| Compound | Space group | System | Functional | Result |
|---|---|---|---|---|
| Sn4O7 | P42/m | gap: G0W0, wavelength: 589, thickness: 500 | an independent-particle absorption spectrum (r2SCAN, shifted to G0W0's gap) | computed absorption onset relative to the band gap 1.61 eV; 589 nm refractive index 2.22; birefringence Δn at 589 nm 0.258 |
| LiS4VW | Pmma, orthorhombic | gap: G0W0, wavelength: 589, thickness: 30 | an independent-particle absorption spectrum (r2SCAN+rVV10, shifted to G0W0's gap) | computed absorption onset relative to the band gap 0.41 eV; 589 nm refractive index 4.10; birefringence Δn at 589 nm 1.504 |
| defect chalcopyrite zinc aluminum selenide | - | - | an independent-particle absorption spectrum (r2SCAN+rVV10, shifted to G0W0's gap) | computed absorption onset relative to the band gap 0.02 eV |
| Fe2O4Sr | Pnma, orthorhombic | gap: HSE06, wavelength: 193, thickness: 500 | an independent-particle absorption spectrum (r2SCAN+U, shifted to HSE06's gap) | computed absorption onset relative to the band gap 0.33 eV; 193 nm refractive index 1.77; birefringence Δn at 193 nm 0.286 |